DFT results

As3 Ga2 K2 (space group #14) by r2SCAN+rVV10 -> electrons per atom (filled shells, K 3p) 6.0, band centre from the valence band top (filled shells, K 3p) -14.41 eV, electrons per atom (filled shells, Ga 4s) 1.1, band centre from the valence band top (filled shells, Ga 4s) -6.31 eV, electrons per atom (filled shells, Ga 4p) 1.9, electrons per atom (filled shells, As 4s) 1.6
Ca2 P4 Pa1 Sc1 (space group #10) by r2SCAN -> volume 22.8 Å³ per atom
bismuth copper selenium oxide (space group #129), p-type transport by r2SCAN with spin–orbit coupling (remark: The undoped crystal's own electrons and holes change the coefficient by 10 μV/K or more up to 10¹⁸ per cm³ at 300 K, up to 10²⁰ at 600 K and up to 10²⁰ at 900 K, and the second set's often at heavier doping and lower temperature too. Those values, of which some even have their sign reversed, hang on the gap, and on giving electrons and holes the same relaxation time. r2SCAN usually makes a gap too narrow. HSE06 gives these bands a gap of 0.72 eV) -> highest power factor over relaxation time (300 K) 33 ×10¹⁰ W/(m K² s), highest power factor over relaxation time (600 K) 50 ×10¹⁰ W/(m K² s), highest power factor over relaxation time (900 K) 59 ×10¹⁰ W/(m K² s)
C3 Ge1 Si7 Sn1 (space group #8), -1.5% (001) biaxial strain by PBEsol -> volume 15.2 Å³ per atom
Cr1 Hf1 Nb1 O6 (space group #102) by r2SCAN+U -> electrons per atom (filled shells, Cr 3d) 4.0, band centre from the valence band top (filled shells, Cr 3d) -2.07 eV, electrons per atom (filled shells, Hf 5d) 1.6, band centre from the valence band top (filled shells, Hf 5d) -4.03 eV, electrons per atom (filled shells, Nb 4d) 2.5, band centre from the valence band top (filled shells, Nb 4d) -4.50 eV
Al3 N1 P2 (space group #156), at 20 GPa by HSE06 -> change in volume -13.27 %
rutile titanium(IV) oxide (space group #136), iridium dopant on a titanium site (Ir_Ti), defect formation energy minimized over growth conditions by r2SCAN with HSE06 band edges (remark: further charges may be stable) -> formation energy with Fermi level at valence band top (charge -1) 2.56 eV
Ag3 P11 (space group #8) by r2SCAN with spin–orbit coupling (remark: The undoped crystal's own electrons and holes change the coefficient by 10 μV/K or more up to 10¹⁸ per cm³ at 900 K, and the second set's often at heavier doping and lower temperature too. Those values hang on the gap, and on giving electrons and holes the same relaxation time. r2SCAN usually makes a gap too narrow. HSE06 gives these bands a gap of 1.44 eV) -> undoped Seebeck coefficient (best conducting, 600 K) 321 μV/K, undoped Seebeck coefficient (best conducting, 900 K) 212 μV/K, undoped Seebeck coefficient (second, 600 K) -47 μV/K, undoped Seebeck coefficient (second, 900 K) -52 μV/K, undoped Seebeck coefficient (third, 600 K) 208 μV/K, undoped Seebeck coefficient (third, 900 K) 178 μV/K
N12 P6 S1 Zn4 (space group #217), nitrogen-site vacancy (V_N) by r2SCAN with HSE06 band edges (remark: further charges may be stable) -> transition level above valence band (-2/-3) 5.76 eV, transition level below conduction band (-2/-3) 0.07 eV
Br6 Cr1 K1 Sr1 (space group #163) by r2SCAN+U+rVV10 -> effective density of valence states at 300 K 1.2e+21 per cm³, distance to the next valence band of its spin 0.00 eV, distance to the valence top of the other spin 0.03 eV
C1 Hf1 N1 Zr1 (space group #156), phosphorus dopant on a carbon site (P_C) (site 1 of 3), 16.7% P-doped by r2SCAN -> density of states within about 0.4 eV of the Fermi level 0.241 states/eV per atom
Ga1 Mg2 N4 P1 (space group #31), dysprosium dopant on a magnesium site (Dy_Mg), defect formation energy minimized over growth conditions by r2SCAN with HSE06 band edges (remark: further charges may be stable) -> formation energy with Fermi level in mid gap 1.31 eV